DFT results

formula & space group & case & theory & median mean free path of heat carriers [nm] & median group speed of heat-conducting phonon modes [km s⁻¹] & median heat-carrier lifetime [ps] \\
\hline
monoclinic Mn3SiS2F6 & C2 & at 300 K & r2SCAN+U & 4.6 & 2.3 & 2.3 \\
zinc blende Ge0.5Si0.5 & - & at 300 K & r2SCAN meta-GGA & 890 & 3.6 & 260 \\
rhombohedral barium manganese hafnium oxide (Ba4Mn3HfO12) & R-3m & at 300 K & r2SCAN+U & 38 & 2.8 & 13 \\
orthorhombic NiMnO3H & Cmc21 & at 600 K & r2SCAN+U & 16 & 3.6 & 4.0 \\
trigonal CoAs2O6 & P-31m & at 300 K & r2SCAN+U & 49 & 3.9 & 12 \\
monoclinic platinum silicide (Pt6Si5) & P21/m & at 600 K & r2SCAN meta-GGA & 14 & 2.1 & 6.0 \\
YBiO4 & P21/c & at 300 K & r2SCAN meta-GGA & 19 & 2.6 & 6.8 \\
monoclinic La3Si2O8Cl & C2/c & at 600 K & r2SCAN meta-GGA & 2.0 & 2.2 & 1.1 \\
Cr3C2 & Pnma & at 600 K & r2SCAN meta-GGA & 15 & 4.4 & 3.0 \\
tetragonal CoCu2SiS4 & I-42m & at 600 K & r2SCAN meta-GGA & 69 & 2.8 & 20 \\
tetragonal ruthenium bismuth iodide (RuBi4I2) & I4/m & at 300 K & r2SCAN+rVV10 & 17 & 1.6 & 14 \\
magnesium metasilicate post-perovskite & Cmcm & at 300 K & r2SCAN meta-GGA & 11 & 5.4 & 2.1 \\